Calculated properties

Compound	Space group	Theory	Result
Ba2CaB6O12	R-3c	DFT-r2SCAN	one-dimensional r.m.s. amplitude of vibration of barium atoms at 298 K 0.101 angstrom; one-dimensional r.m.s. amplitude of vibration of calcium atoms at 298 K 0.095 angstrom; one-dimensional r.m.s. amplitude of vibration of boron atoms at 298 K 0.101 angstrom; one-dimensional r.m.s. amplitude of vibration of oxygen atoms at 298 K 0.118 angstrom
TaPd2Au2	C2/m	DFT-r2SCAN	n(Ta 5d) per atom summed over filled states 3.9; occupied Ta 5d band centre relative to EF -3.06 eV; n(Pd 4d) per atom summed over filled states 9.3; occupied Pd 4d band centre relative to EF -3.15 eV; n(Au 5d) per atom summed over filled states 9.6; occupied Au 5d band centre relative to EF -5.06 eV